Calculated properties

crystal, symmetry, functional, remark, magnetic moment [μB per formula unit]
LaMn3Ti4O12, Im-3, DFT (r2SCAN), the magnetic order is undecided, 0.70
NbTcS4, #51, HSE06+D3, -, 0.00
LiFeBr4, #82, hybrid DFT (HSE06), other calculations of this phase find no net moment, 5.00
Ce2AcPt4, #71, DFT (r2SCAN), -, 0.00
KNaBi2O6, #146, DFT (r2SCAN), -, 0.00
Mg5Te4S, #160, r2SCAN+rVV10, -, 0.00
Sm3InN, #221, DFT (PBE), other calculations of this phase find no net moment, 17.20
CdMnTe2, Pmn21, DFT (PBE), not the ground state, 5.0
Rh2Cu3, #139, DFT (r2SCAN), doubtful; another spin order may be lower, 1.69
CoTi4Se8, #12, DFT (r2SCAN), the magnetic order is undecided, 1.44
CsMnFeO6, #163, DFT (r2SCAN), not the ground state, 4.00
Fe2AlGe, Fm-3m, DFT (r2SCAN), -, 0.00
L12 NiPt3, -, AM05, doubtful; other calculations of this phase find no net moment, 1.21
AgSe, #194, DFT (r2SCAN), -, 0.00
La4ScTe5, #166, r2SCAN+rVV10, -, 0.00
NaHf2Ta4Bi2, #139, DFT (r2SCAN), -, 0.00
CeZrRe4, P-3m1, DFT (PBE), -, 0.00
monoclinic VTe2, #12, r2SCAN+rVV10, the magnetic order is undecided, 1.49
GeAsSe, #52, r2SCAN+rVV10, -, 0.00
Ba5Ti2W2O15, #164, DFT (r2SCAN), -, 0.00
BeGa4As4Te, R3m, DFT (r2SCAN), -, 0.00
Mg2ZnNiO4, #6, TASK, another spin order may be lower, 2.0
BaIrSbO6, P312, DFT (PBEsol), other calculations of this phase find no net moment, 2.00
LiAg3O4, #223, DFT (r2SCAN), -, 0.00